First-principles data

compound	space group	case	experiment	method	calculated direct gap Eg,dir [eV]
rhombohedral Cd1 Hg1 Se2	No. 160	-	-	HSE06	0.252
wurtzite BeO	P63mc	at 12 GPa	BeO (P63mc) at ambient pressure: band gap 10.5 eV	GW (G0W0 from PBE)	10.99